With AM05, we obtain for Ir2RhSc3Ge3 (Amm2) (lattice fixed to that of Sc3RhCo2Ge3) a N(E) within ~0.2 eV of E_F of 0.334 states/eV per atom.

With r2SCAN, we obtain for Y2Hf2N3 (C2/m) a stiffness coefficient c11 of 281 GPa, a stiffness coefficient c12 of 85.7 GPa, a stiffness coefficient c13 of 112 GPa, a stiffness coefficient c22 of 320 GPa, a stiffness coefficient c23 of 83.2 GPa and a stiffness coefficient c33 of 365 GPa.